Cs2NH5 (space group Cm) was studied in B3PW91, where its unit-cell volume (Z = 2) equals 349.2 Å³.

ordered GaP0.5Sb0.5 (space group Cm) was studied in GGA-PBEsol, where its cell volume V (16 atoms) equals 384.7 Å³.

Within optPBE-vdW, TaMoAs2 (space group Imm2) is found to have a volume of the conventional unit cell of 138.2 Å³ and a number of formula units Z of 2.

Within r²SCAN, ZnSb2O4 (space group P42/mbc) is found to have a volume of the conventional unit cell (28 atoms) of 436.5 Å³.

Within MACE-MPA-0 (machine-learned potential), ZnTe (space group F-43m) is found to have a cell volume (8 atoms) of 238.9 Å³.

MgPbSnS3 (space group P3m1) was studied in LDA, where its cell volume equals 130.3 Å³ and its number of formula units Z equals 1.

Y5In3 (space group Cmmm) was studied in r²SCAN, where its unit cell volume (16 atoms) equals 453.4 Å³ and its volume per atom equals 28.34 Å³.

Within OFR2, AlLaZnIn2 (space group I-4m2) is found to have a cell volume of 231.2 Å³, a number of formula units Z of 2 and a volume per atom of 23.12 Å³.

Within GGA-PBE, BaLa3As3S (space group P-6m2) is found to have a cell volume (8 atoms) of 282.4 Å³ and a volume per atom of 35.29 Å³.

Mg2HgI4 (space group R-3m) was studied in optB86b-vdW, where its conventional cell volume (hexagonal axes, Z = 3) equals 738.3 Å³.

YNiC2 (space group Amm2) was studied in revPBE+D3, where its cell volume (8 atoms) equals 94.48 Å³ and its volume per atom equals 11.81 Å³.

KBiO3 (space group R-3) was studied in HSE, where its volume of the conventional unit cell (hexagonal axes) equals 511.5 Å³, its number of atoms in the cell equals 30 and its volume per atom equals 17.05 Å³.

Within HSE, MgSnBr6 (space group R-3) is found to have a unit cell volume (hexagonal axes, Z = 3) of 700.2 Å³ and a volume per atom of 29.17 Å³.

Within HSE06+D3, PtHf5Zr6S24 (space group P-31m) is found to have a unit cell volume (Z = 1) of 757.8 Å³.

Within r²SCAN, RhSn4 (space group Ccce) is found to have a unit cell volume of 464.8 Å³ and a number of atoms in the cell of 20.

CaZn7Al5 (space group Imm2) was studied in r²SCAN, where its unit-cell volume (26 atoms) equals 429.3 Å³.